Q: What does DFT-LDA give for orthorhombic NiGe (Pnma, No. 62)?
A: The volume of the conventional unit cell (8 atoms) is 102.3 Å³ and the volume per atom is 12.78 Å³.

Q: What does r²SCAN+rVV10 give for SiTe3 (P21/c)?
A: The conventional cell volume (Z = 4) is 555.5 Å³.

Q: What does PET-OMat-S (machine-learned potential) give for Cr3NaN (P-4m2) (remark: doubtful)?
A: The unit cell volume (5 atoms) is 61.28 Å³.

Task: estimate the r²SCAN+rVV10 result for Rb2LiPS4 (Fddd, No. 70).
Answer: unit-cell volume (Z = 8) 1718 Å³

Task: estimate the r²SCAN result for CuPtF6 (R-3, No. 148).
Answer: volume of the unit cell (hexagonal axes) 291.0 Å³ and number of atoms in the cell 24

Task: estimate the DFT-LDA result for RbCa2Cl5 (Immm, No. 71).
Answer: unit cell volume (Z = 2) 400.6 Å³ and volume per atom 25.04 Å³

Task: estimate the GGA-PBE result for GaP.
Answer: volume of the unit cell (8 atoms) 167.0 Å³

Task: estimate the r²SCAN+D3(BJ) result for Nb2Hf2S7Te (Pm, No. 6).
Answer: unit cell volume 262.2 Å³ and number of formula units Z 1